| Crystal | Space group | lab value | Functional | Remark | Result |
|---|---|---|---|---|---|
| Nb2TeSe3 | P3m1 | - | r2SCAN+rVV10 | - | E_hull 21 meV per atom; cohesive energy 4.91 eV per atom; total DOS at the Fermi energy 0.37 per eV per atom; bare electronic specific heat coefficient γ 5.16 mJ/(mol K²); mass density 6.44 g/cm³; formation energy with SOC -0.881 eV per atom |
| cubic AuIrNb6 | Pm-3, #200 | - | r²SCAN | - | E_hull 2 meV per atom; cohesive energy 6.45 eV per atom; total DOS at the Fermi energy 0.81 per eV per atom; bare electronic specific heat coefficient γ 15.20 mJ/(mol K²); mass density 11.31 g/cm³; formation energy with SOC -0.331 eV per atom |
| tetragonal RhY4Zn3 | P4/mmm, #123 | - | r²SCAN | - | E_hull 12 meV per atom; cohesive energy 3.80 eV per atom; total DOS at the Fermi energy 0.70 per eV per atom; bare electronic specific heat coefficient γ 13.28 mJ/(mol K²); mass density 6.20 g/cm³ |
| tetragonal Mg2PtRh | P4/mmm, #123 | - | r²SCAN | - | E_hull 28 meV per atom; cohesive energy 4.34 eV per atom; total DOS at the Fermi energy 0.31 per eV per atom; bare electronic specific heat coefficient γ 2.96 mJ/(mol K²); mass density 9.58 g/cm³; formation energy with SOC -0.685 eV per atom |
| BaScP | P4/nmm | - | r2SCAN+rVV10 | - | E_hull 41 meV per atom; cohesive energy 4.44 eV per atom; total DOS at the Fermi energy 0.63 per eV per atom; bare electronic specific heat coefficient γ 4.47 mJ/(mol K²); mass density 3.78 g/cm³ |
| orthorhombic Ga2Ir2Sr | Fddd, #70 | - | r²SCAN | - | E_hull 0.0 meV per atom; cohesive energy 5.02 eV per atom; total DOS at the Fermi energy 0.018 per eV per atom; bare electronic specific heat coefficient γ 0.20 mJ/(mol K²); mass density 9.94 g/cm³; formation energy with SOC -0.652 eV per atom |
| rhombohedral MgPt4Ti2Zn | R-3m, #166 | - | r²SCAN | - | E_hull 70 meV per atom; cohesive energy 5.28 eV per atom; total DOS at the Fermi energy 0.63 per eV per atom; bare electronic specific heat coefficient γ 11.84 mJ/(mol K²); mass density 13.11 g/cm³; formation energy with SOC -0.845 eV per atom |
| monoclinic HfN4Ti2Zr | P2/m, #10 | - | r²SCAN | - | E_hull 68 meV per atom; cohesive energy 6.96 eV per atom; total DOS at the Fermi energy 0.39 per eV per atom; bare electronic specific heat coefficient γ 7.44 mJ/(mol K²); mass density 8.18 g/cm³; formation energy with SOC -1.887 eV per atom |
| Ba8In2Al | Immm | - | r²SCAN | - | E_hull 65 meV per atom; cohesive energy 2.48 eV per atom; total DOS at the Fermi energy 0.46 per eV per atom; bare electronic specific heat coefficient γ 12.1 mJ/(mol K²); mass density 4.64 g/cm³ |
| TaIr | Pmma | - | r²SCAN | - | E_hull 10 meV per atom; cohesive energy 8.18 eV per atom; total DOS at the Fermi energy 0.70 per eV per atom; bare electronic specific heat coefficient γ 3.30 mJ/(mol K²); mass density 19.54 g/cm³; formation energy with SOC -0.648 eV per atom |
| tetragonal Fe3Ir12Rh | P4/mmm, #123 | - | r²SCAN | - | E_hull 31 meV per atom; cohesive energy 6.62 eV per atom; total DOS at the Fermi energy 0.83 per eV per atom; bare electronic specific heat coefficient γ 31.0 mJ/(mol K²); mass density 19.29 g/cm³; formation energy with SOC -0.074 eV per atom |
| monoclinic CoNi3Rh | C2/c, #15 | - | r²SCAN | - | E_hull 14 meV per atom; cohesive energy 4.82 eV per atom; total DOS at the Fermi energy 0.95 per eV per atom; bare electronic specific heat coefficient γ 11.25 mJ/(mol K²); mass density 9.88 g/cm³ |
| tetragonal CuHf4Rh | P4/mmm, #123 | - | r²SCAN | - | E_hull 4 meV per atom; cohesive energy 6.19 eV per atom; total DOS at the Fermi energy 0.55 per eV per atom; bare electronic specific heat coefficient γ 7.80 mJ/(mol K²); mass density 13.07 g/cm³; formation energy with SOC -0.398 eV per atom |
| tetragonal Ni5RuZn4 | P4/mmm, #123 | - | r²SCAN | - | E_hull 43 meV per atom; cohesive energy 3.70 eV per atom; total DOS at the Fermi energy 0.57 per eV per atom; bare electronic specific heat coefficient γ 13.4 mJ/(mol K²); mass density 9.35 g/cm³ |
| orthorhombic Pd3Te2 | Cmcm, #63 | density = 9.87 g/cm³ (Rh3Te2 type, X-ray density, X-ray diffraction) | r²SCAN | - | E_hull 63 meV per atom; cohesive energy 3.70 eV per atom; total DOS at the Fermi energy 0.52 per eV per atom; bare electronic specific heat coefficient γ 6.10 mJ/(mol K²); mass density 9.62 g/cm³; formation energy with SOC -0.322 eV per atom |
| tetragonal ordered CoGa0.8Al0.2 | P4/mmm, #123 | - | r²SCAN | - | E_hull 0.0 meV per atom; cohesive energy 4.12 eV per atom; total DOS at the Fermi energy 0.31 per eV per atom; bare electronic specific heat coefficient γ 1.44 mJ/(mol K²); mass density 8.61 g/cm³ |
| orthorhombic CuGdIr | Imma, #74 | - | r²SCAN | - | E_hull 0.0 meV per atom; cohesive energy 5.57 eV per atom; total DOS at the Fermi energy 0.47 per eV per atom; bare electronic specific heat coefficient γ 3.33 mJ/(mol K²); mass density 13.3 g/cm³; formation energy with SOC -0.561 eV per atom |
| orthorhombic Ag3Au3In2 | Pmmm, #47 | - | r²SCAN | - | E_hull 41 meV per atom; cohesive energy 3.09 eV per atom; total DOS at the Fermi energy 0.28 per eV per atom; bare electronic specific heat coefficient γ 5.20 mJ/(mol K²); mass density 12.92 g/cm³; formation energy with SOC -0.129 eV per atom |
| tetragonal Pt6VZr | P4/mmm, #123 | - | r²SCAN | - | E_hull 21 meV per atom; cohesive energy 6.36 eV per atom; total DOS at the Fermi energy 0.47 per eV per atom; bare electronic specific heat coefficient γ 8.88 mJ/(mol K²); mass density 17.47 g/cm³; formation energy with SOC -0.776 eV per atom |
| monoclinic Ba6ClI3Sb2 | C2/m, #12 | - | r2SCAN+rVV10 | - | E_hull 40 meV per atom; cohesive energy 3.79 eV per atom; total DOS at the Fermi energy 0.39 per eV per atom; bare electronic specific heat coefficient γ 11.2 mJ/(mol K²); mass density 4.93 g/cm³; formation energy with SOC -1.730 eV per atom |
| tetragonal CuLa2Mg | P4/mmm, #123 | - | r²SCAN | - | E_hull 36 meV per atom; cohesive energy 3.48 eV per atom; total DOS at the Fermi energy 1.11 per eV per atom; bare electronic specific heat coefficient γ 10.48 mJ/(mol K²); mass density 5.47 g/cm³ |
| Eu2H5 | I41/amd | - | r²SCAN | - | E_hull 0.0 meV per atom; cohesive energy 2.88 eV per atom; total DOS at the Fermi energy 0.83 per eV per atom; bare electronic specific heat coefficient γ 13.65 mJ/(mol K²); mass density 6.33 g/cm³ |
| Y3Cu3Ga8 | C2/m | - | r²SCAN | - | E_hull 58 meV per atom; cohesive energy 3.85 eV per atom; total DOS at the Fermi energy 0.35 per eV per atom; bare electronic specific heat coefficient γ 11.5 mJ/(mol K²); mass density 6.87 g/cm³ |
| tetragonal Cr2HfPt9 | P4/mmm, #123 | - | r²SCAN | - | E_hull 1 meV per atom; cohesive energy 5.98 eV per atom; total DOS at the Fermi energy 0.97 per eV per atom; bare electronic specific heat coefficient γ 27.4 mJ/(mol K²); mass density 18.48 g/cm³; formation energy with SOC -0.587 eV per atom |
| CrNi14Al | P4/mmm | - | r²SCAN | - | E_hull 21 meV per atom; cohesive energy 4.60 eV per atom; total DOS at the Fermi energy 0.95 per eV per atom; bare electronic specific heat coefficient γ 36.0 mJ/(mol K²); mass density 8.67 g/cm³ |
| tetragonal Ge10Os4Tm5 | P4/mbm, #127 | - | r²SCAN | 4f levels left out | E_hull 7 meV per atom; total DOS at the Fermi energy 0.48 per eV per atom; bare electronic specific heat coefficient γ 21.5 mJ/(mol K²); mass density 10.85 g/cm³; formation energy with SOC -0.591 eV per atom |
| Sc4Ni2InSi4 | C2/m | - | r²SCAN | - | E_hull 0.0 meV per atom; cohesive energy 5.06 eV per atom; total DOS at the Fermi energy 0.31 per eV per atom; bare electronic specific heat coefficient γ 8.1 mJ/(mol K²); mass density 4.81 g/cm³ |
| monoclinic Mg2N4TaTi | P2/m, #10 | - | r²SCAN | - | E_hull 37 meV per atom; cohesive energy 5.85 eV per atom; total DOS at the Fermi energy 0.25 per eV per atom; bare electronic specific heat coefficient γ 4.72 mJ/(mol K²); mass density 6.85 g/cm³; formation energy with SOC -1.442 eV per atom |
| monoclinic La2Pt2Zn3 | C2/m, #12 | - | r²SCAN | - | E_hull 45 meV per atom; cohesive energy 4.20 eV per atom; total DOS at the Fermi energy 0.45 per eV per atom; bare electronic specific heat coefficient γ 7.35 mJ/(mol K²); mass density 9.86 g/cm³; formation energy with SOC -0.804 eV per atom |
| monoclinic AgCaCu | P2_1/c, #14 | - | r²SCAN | - | E_hull 49 meV per atom; cohesive energy 3.12 eV per atom; total DOS at the Fermi energy 0.43 per eV per atom; bare electronic specific heat coefficient γ 3.06 mJ/(mol K²); mass density 5.71 g/cm³ |
| Cu8TeS5 | F-43m | - | r²SCAN | - | E_hull 73 meV per atom; cohesive energy 3.62 eV per atom; total DOS at the Fermi energy 0.29 per eV per atom; bare electronic specific heat coefficient γ 9.5 mJ/(mol K²); mass density 5.49 g/cm³; formation energy with SOC -0.172 eV per atom |
| tetragonal Mn2Pd9W | P4/mmm, #123 | - | r²SCAN | - | E_hull 15 meV per atom; cohesive energy 4.54 eV per atom; total DOS at the Fermi energy 0.42 per eV per atom; bare electronic specific heat coefficient γ 11.9 mJ/(mol K²); mass density 11.62 g/cm³; formation energy with SOC -0.259 eV per atom |